According to PBEsol, diamond-cubic germanium has a conventional cell volume of 182.5 Å³, a number of atoms in the cell of 8 and a volume per atom of 22.82 Å³.
According to LDA, BaZn$_{2}$Ni in R3m has a conventional cell volume (hexagonal axes, 12 atoms) of 241.9 Å³.
At the PBE level, zirconium(IV) oxide in Pnma shows a conventional cell volume (12 atoms) of 146.0 Å³.
At the LDA level, VCoTe4 in Cmmm, no. 65 shows a conventional cell volume of 274.4 Å³, a number of formula units Z of 2 and a volume per atom of 22.87 Å³.
According to PBEsol, AuAl in P2$_{1}$/m has a conventional cell volume (Z = 4) of 135.0 Å³.
At the PBEsol level, WOS in P4/nmm shows a conventional cell volume of 83.32 Å³ and a number of formula units Z of 2.
At the PET-OMat-S (machine-learned potential) level, Ga$_{6}$NP$_{5}$ in P3m1 shows a conventional cell volume (12 atoms) of 232.1 Å³ and a volume per atom of 19.34 Å³.
At the r²SCAN level, LiZn$_{2}$GaO$_{4}$ in Pmn2$_{1}$ shows a conventional cell volume of 180.5 Å³, a number of atoms in the cell of 16 and a volume per atom of 11.28 Å³.
At the r²SCAN level, Cs2PdF4 in P4/mmm shows a conventional cell volume (7 atoms) of 172.0 Å³.
At the PET-MAD-S 1.6 (machine-learned potential) level, ScIn2AlN4 in R-3m shows a conventional cell volume (hexagonal axes) of 267.4 Å³ and a number of formula units Z of 3.
According to r²SCAN, GaAlBAs$_{3}$ in Cm has a conventional cell volume (Z = 2) of 234.2 Å³.
At the r²SCAN level, Ni7IrTa4Te8 in Cm shows a conventional cell volume of 834.8 Å³, a number of atoms in the cell of 40 and a volume per atom of 20.87 Å³.
At the r2SCAN+rVV10 level, In in Pmmm shows a conventional cell volume (57 atoms) of 1536 Å³.
At the PBEsol level, RuNi$_{3}$Al$_{4}$ in P4/mmm shows a conventional cell volume (8 atoms) of 96.87 Å³.
According to r²SCAN, Sc$_{6}$B$_{8}$NF in P3m1 has a conventional cell volume (Z = 1) of 173.0 Å³.
According to r2SCAN+D4, HfNbBi2 in P21/m has a conventional cell volume of 420.5 Å³ and a number of atoms in the cell of 16.
At the r²SCAN level, HfMoW2Si4 in Pmmm shows a conventional cell volume (Z = 1) of 119.8 Å³.
According to SevenNet-0 (machine-learned potential), CsKH$_{6}$PbO$_{6}$ in R3 has a conventional cell volume (hexagonal axes) of 566.4 Å³ and a number of atoms in the cell of 45.
At the PET-MAD-S 1.6 (machine-learned potential) level, La2Mo2C3 in C2/m shows a conventional cell volume (14 atoms) of 231.9 Å³.
At the r²SCAN level, CoPt$_{12}$In$_{3}$ in P4/mmm shows a conventional cell volume of 252.2 Å³, a number of formula units Z of 1 and a volume per atom of 15.76 Å³.
According to PET-OMat-S (machine-learned potential), CdCu$_{3}$O$_{4}$ in Pm has a conventional cell volume (8 atoms) of 100.1 Å³.
At the SevenNet-0 (machine-learned potential) level, PtCuAl$_{2}$ in P2$_{1}$ shows a conventional cell volume (8 atoms) of 114.8 Å³ and a volume per atom of 14.35 Å³.
At the PBEsol level, AlZr in P$\bar{6}$m2 shows a conventional cell volume of 38.87 Å³, a number of atoms in the cell of 2 and a volume per atom of 19.43 Å³.
According to r²SCAN, PdAl$_{6}$Ge$_{2}$ in P$\bar{6}$2m has a conventional cell volume of 150.3 Å³ and a number of atoms in the cell of 9.